DFT results

r2SCAN+rVV10 run on ordered RbHg₀.₅Cd₀.₅Sb [P6̄m2, hexagonal] finished: shortest Cd–Sb distance = 2.79 Å, shortest Hg–Sb distance = 2.79 Å, shortest Rb–Hg distance = 3.86 Å
r2SCAN+rVV10 run on Al(001) on top of BaF₂(111) (remark: this method failed a lab check: a work of adhesion's change between two substrates) finished: ideal work of separation = 0.47 J m-2, W_adh (upper limit 2 × metal surface energy) = 0.47 J m-2, θ_c = 127 °
r2SCAN+U run on KNaNpBr₆ [P3̄1c, trigonal] finished: V/N = 37.2 A^3/atom
HSE06 hybrid DFT run on NaCaLaF₆ [P3, trigonal] finished: calculated E_g = 9.55 eV
r2SCAN meta-GGA run on Ho₃Pt₄Al₇ [C2/m, monoclinic] finished: heat of formation = -1.09 eV atom⁻¹
r2SCAN meta-GGA run on LaBi₃Ti₃O₁₂ [Pc, monoclinic] finished: conduction-band effective mass = 0.96 m_0
r2SCAN meta-GGA run on Ti₄In₂ON [P3̄m1, trigonal] finished: net magnetization = 0.00 μB/atom
r2SCAN meta-GGA run on RhPd₄Pt₄ [I4/mmm, tetragonal] finished: site-projected magnetic moment of Rh = 1.09 Bohr magnetons, site-projected magnetic moment of Pd = 0.46 Bohr magnetons, site-projected magnetic moment of Pt = 0.47 Bohr magnetons
r2SCAN meta-GGA run on Ti₃Pd₁₂Zn [P4/mmm, tetragonal] finished: bare intraband plasma frequency ħω_p = 3.03 eV, smallest eigenvalue of the unscreened plasma frequency tensor = 2.19 eV, first (lowest) plasmon energy = 9.08 eV, localized surface plasmon resonance quality factor −ε_1/ε_2 at 633 nm = 0.12, α_s (opaque sample) = 38 %, luminous transmittance T_lum for a 10 nm thin film = 13 %
SCAN run on BeZn3Se2STe [Cm] finished: calculated lowest direct band-gap energy E_dir = 1.828 eV
r2SCAN + spin-orbit coupling run on HgSnSe [P3m1, trigonal], electron transport (remark: The undoped crystal's own electrons and holes change the coefficient by 10 μV/K or more up to 10²⁰ per cm³ at 300 K, up to 10²¹ at 600 K and up to 10²¹ at 900 K, and the second set's often at heavier doping and lower temperature too. Those values hang on the overlap, and on giving electrons and holes the same relaxation time. r2SCAN can close a real gap. HSE06 gives these bands no gap) finished: peak thermoelectric power factor per relaxation time at room temperature = 11 ×10¹⁰ W/(m K² s), peak thermoelectric power factor per relaxation time at 600 K = 39 ×10¹⁰ W/(m K² s), peak thermoelectric power factor per relaxation time at 900 K = 68 ×10¹⁰ W/(m K² s)
r2SCAN + spin-orbit coupling run on CdBe₂Se₃ [Fdd2, orthorhombic], electron transport finished: peak thermoelectric power factor per relaxation time at room temperature = 5.5 ×10¹⁰ W/(m K² s), peak thermoelectric power factor per relaxation time at 600 K = 16 ×10¹⁰ W/(m K² s), peak thermoelectric power factor per relaxation time at 900 K = 29 ×10¹⁰ W/(m K² s)